DFT results

Co4Al3Ge in Pmmm; PET-OMat-S (machine-learned potential); conventional cell volume: 93.90 Å³; number of atoms in the cell: 8; volume per atom: 11.74 Å³
BeZn2S3 in Imm2; DFT (PBEsol); conventional cell volume: 208.6 Å³; number of formula units Z: 2
La2Pt4GaGe3 in P-4m2; r2SCAN meta-GGA; conventional cell volume (10 atoms): 194.6 Å³
beta-tin Ge in I41/amd; GFN1-xTB (tight binding); conventional cell volume (4 atoms): 76.84 Å³